Computed values

Cu2MgO4 (I41/amd), at 600 K by r2SCAN meta-GGA => lattice contribution to the thermal conductivity parallel to a 17 W/(m K), lattice thermal conductivity along the b axis 17 W/(m K), c-axis lattice thermal conductivity 2.8 W/(m K)